Calculated properties

formula, symmetry, system, functional, remark, result
Y6CN2S3, "C2/m, monoclinic", -, r2SCAN, -, Y 4d contribution to N(EF) in states per eV per Y atom 0.44; C 2p contribution to N(EF) in states per eV per C atom 0.079; N 2p contribution to N(EF) in states per eV per N atom 0.051; S 3p contribution to N(EF) in states per eV per S atom 0.059
Ir4Tb5Ge10, "P4/mbm, tetragonal", -, r2SCAN, -, n(Ge 4p) per atom summed over filled states 2.8; occupied Ge 4p band center relative to the Fermi level -3.40 eV
RhTi2Hf, "P4/mmm, tetragonal", -, r2SCAN, -, Re(ε) at 633 nm -4.7; imaginary part of the relative permittivity at 633 nm 23
BiLuO2, "R-3m, rhombohedral", conduction electrons, r²SCAN + spin-orbit coupling, "The undoped crystal's own electrons and holes change the coefficient by 10 μV/K or more up to 10²¹ per cm³ at 300 K, up to 10²¹ at 600 K and up to 10²¹ at 900 K, and the second set's often at heavier doping and lower temperature too. Those values, of which some even have their sign reversed, hang on the overlap, and on giving electrons and holes the same relaxation time. r2SCAN can close a real gap. HSE06 gives these bands no gap", 900 K Seebeck coefficient when doped to 1e+18 carriers per cubic centimeter -2 μV/K; 900 K Seebeck coefficient when doped to 1e+19 carriers per cubic centimeter -2 μV/K; 900 K Seebeck coefficient when doped to 1e+20 carriers per cubic centimeter -2 μV/K; 900 K Seebeck coefficient when doped to 1e+21 carriers per cubic centimeter -1 μV/K
CsYSe2O6, "Pa-3, cubic", -, r2SCAN, -, average Cs Bader charge 0.88 e; average Y Bader charge 2.33 e; average Se Bader charge 2.08 e; average O Bader charge -1.23 e
TcNb10Bi4TeO36, "P1, triclinic", -, r2SCAN, -, mass density 6.34 g/cm^3; decomposition energy ΔEd (compound minus competing phases) 16 meV per atom
1T-titanium diselenide, -, -, revTPSS, "the same as without the splitting, since it is a metal in revTPSS", highest phonon frequency as q → 0 including the nonanalytic term 301 1/cm
Ge7Si25, P1, (1-11) surface, r2SCAN, -, surface energy γ 1.43 J m-2
Mo8C3P, P422, -, r2SCAN, doubtful: the cell and its end members may not have kept one structure, mixing enthalpy with respect to I4/mcm Mo2P and I4/mcm Mo2C 51.96 meV per atom
Lu6Si4O17, "P2/c, monoclinic", -, r2SCAN, -, ratio of bulk to shear moduli (K/G) 2.09; longitudinal sound velocity 5.59 km/s; transverse wave speed cT 3.02 km/s; mean sound speed 3.37 km/s; Debye characteristic temperature 430 K; theoretical minimum κL 1.2 W/(m K)
Ag2SrO4, "I41/a, tetragonal", -, r2SCAN, -, elastic modulus c11 141 GPa; elastic modulus c12 60.8 GPa; elastic modulus c13 79.1 GPa; elastic modulus c33 264 GPa; elastic modulus c44 43.0 GPa; elastic modulus c66 33.5 GPa
Ca3Si8P14, P21/c, -, HSE06, -, high-frequency dielectric constant 9.17; refractive index 3.03; double refraction 0.114; optical reflectivity at photon energies below Eg 0.254; electronic polarisability 90.1 Å³ per formula unit